Calculated properties

According to r2SCAN, Y2VMoSi2C in Cm has a C44 of 113 GPa, a C55 of 82.3 GPa, a C66 of 82.7 GPa, a C15 of 30.2 GPa, a C25 of -2.0 GPa and a C35 of -0.7 GPa.
At the r2SCAN level, RbEu(SeO4)2 in C2/m shows a shear modulus of elasticity of 11.1 GPa, a modulus of elasticity in tension of 27.7 GPa, a Poisson's ratio σ of 0.24, a crystal density of 3.89 g/cm³, a bulk modulus (K) of 13.6 GPa and a universal anisotropy index A^U of 1.8.
According to r2SCAN, CoFeTi4S8 in P-1 has a magnetization M of 0.25 Bohr magnetons per atom.
At the HSE06 level, the (100) surface of cubic RbNiF3 in Pm-3m (ending in NiF2 over RbF, from the bulk band edges) shows a surface electron affinity χ of 2.21 eV.
At the r2SCAN level, MgSb2O4 in P42/mbc shows a crystal density of 5.11 g/cm³, an energy above the convex hull of competing phases of -53 meV/atom and a cohesive energy Ec of 4.51 eV/atom. Experimentally, it has a density of 5.09 g/cm³.
According to HSE06, PdAs2 in C2/c has a calculated minimum direct energy gap of 0.96 eV, a crystal density of 7.15 g/cm³ and an energy above the convex hull of competing phases of -124 meV/atom. Experimentally, PdAs2 (pyrite, Pa-3) has a density of 7.94 g/cm³ (298 K).
According to r2SCAN+U, Sc2V3O8 in P-1 has an electron density-of-states effective mass of 14 mₑ, a NC (300 K) of 1.4e+21 cm⁻³, an energy separation to the next conduction band of the same spin of 0.09 eV, a mh* of 9.2 mₑ, a hole density-of-states effective mass of 8.3 mₑ and a Nv at 300 K of 6e+20 cm⁻³.
At the r2SCAN level, WMnIr6 in P4/mmm shows a DOS at EF with SOC of 0.61 per eV per atom and an atomization energy per atom with SOC of 6.48 eV/atom.